First-principles data

(110)-oriented L21 TaNi<sub>2</sub>Ga surface, 4.2 Å film by r²SCAN => surface energy 2.0 J/m2
(100)-oriented Ba<sub>3</sub>Pd<sub>2</sub>Ga<sub>2</sub> surface (Immm), 4.3 Å film by PBEsol => surface energy 0.6 J/m2
Zn5STe4 (Imm2), (100) surface, 4.2 Å film by MACE-MPA-0 (machine-learned potential) => surface energy 0.2 J/m2
CaAuC3 (#164), (0001) face by r²SCAN => surface energy 0.5 J/m2
(001)-oriented Pd<sub>6</sub>AuZn<sub>2</sub> surface (Fmmm), 12.0 Å film by HSEsol (remark: doubtful: it includes the strain energy of another functional's geometry) => surface energy 1.7 J/m2
(10-12)-oriented KNa<sub>3</sub>Li<sub>4</sub>(O<sub>2</sub>)<sub>4</sub> surface (P-3m1) by r²SCAN => surface energy 0.6 J/m2
(20-1)-oriented Ga<sub>8</sub>O<sub>5</sub>(BO<sub>4</sub>)(BO<sub>3</sub>)<sub>3</sub> surface (Cm) by r²SCAN (remark: may be polar) => surface energy 0.8 J/m2
(100)-oriented TiW surface (Fd-3m) by PBEsol => surface energy 2.7 J/m2
InAl5As6 (C2), (100) surface, 12.2 Å film by r2SCAN+D4 => surface energy 0.9 J/m2
(021)-oriented hafnium titanate surface (P2/c) by r2SCAN+U => surface energy 1.4 J/m2
(110)-oriented dicopper tin trisulfide surface (Cmc2<sub>1</sub>), 11.4 Å film by r²SCAN => surface energy 0.5 J/m2
(101)-oriented Bi<sub>2</sub>Cd<sub>5</sub>O<sub>8</sub> surface (I4/mmm) by r²SCAN => surface energy 0.8 J/m2
(100)-oriented TiTa surface (Cmmm), 9.3 Å film by HSE06 (remark: doubtful: it includes the strain energy of another functional's geometry) => surface energy 2.2 J/m2
Li2Fe2Ru2O9 (P3c1), (0001) surface by r²SCAN => surface energy 1.1 J/m2
(011)-oriented NaCuZr<sub>2</sub>F<sub>11</sub> surface (P-1), terminated by half a layer of F over 2 F by r²SCAN => surface energy 0.4 J/m2
(100)-oriented Li<sub>4</sub>Nd<sub>3</sub>Ge<sub>4</sub> surface (Immm), terminated by Li<sub>4</sub>Nd<sub>3</sub>Ge<sub>4</sub> over Li<sub>4</sub>Nd<sub>3</sub>Ge<sub>4</sub> by r²SCAN => surface energy 1.2 J/m2
(114)-oriented Sc<sub>3</sub>NiC<sub>4</sub> surface (Immm), no spin by r²SCAN => surface energy 2.0 J/m2
BiAlMg<sub>14</sub> (P-6m2, No. 187), (0001)-oriented surface by r²SCAN => surface energy 0.5 J/m2
FeNi3Ge4 (Pm), (111) surface by r²SCAN => surface energy 1.4 J/m2
(010)-oriented ZrNbNiP surface (P2<sub>1</sub>/m), 8.9 Å film by PBEsol => surface energy 2.5 J/m2
(103)-oriented Pt<sub>11</sub>Ge<sub>6</sub> surface (P-4m2) by r²SCAN => surface energy 1.1 J/m2
Na4Ag2O (P4/nmm), (102) surface by r²SCAN => surface energy 0.3 J/m2
(100)-oriented La<sub>2</sub>HfSe<sub>5</sub> surface (Pnma), terminated by HfSe over 2 Se by r²SCAN => surface energy 0.8 J/m2
(111)-oriented Y<sub>2</sub>OsRh surface (Fm-3m) by r²SCAN => surface energy 1.7 J/m2
(11-20)-oriented CsPtF<sub>6</sub> surface (R-3m), 4.0 Å film by r²SCAN => surface energy 0.1 J/m2
(0001)-oriented As<sub>3</sub>Te<sub>2</sub>Se surface (P-3m1) by r2SCAN+D4 => surface energy 0.1 J/m2
TlAlF4 (P4/mmm), (001) surface by r2SCAN+rVV10 (remark: may be polar) => surface energy 2.1 J/m2
(10-2)-oriented Sc<sub>4</sub>TiTaMo<sub>4</sub>C<sub>10</sub> surface (P2/m) by r²SCAN => surface energy 2.3 J/m2
(01-11)-oriented ScRe<sub>2</sub>C<sub>2</sub> surface (P-3m1) by r²SCAN => surface energy 2.3 J/m2
ScCo6Ge4Si2 (P6/mmm), (10-11) surface, 11.2 Å film by LDA (remark: doubtful: it includes the strain energy of another functional's geometry) => surface energy 2.1 J/m2
(110)-oriented nickel tellurite surface (Pnma) by r2SCAN+U => surface energy 0.6 J/m2
(111)-oriented BaSr<sub>7</sub>Ti<sub>4</sub>Tc<sub>4</sub>O<sub>24</sub> surface (Pmmm) by r²SCAN => surface energy 1.6 J/m2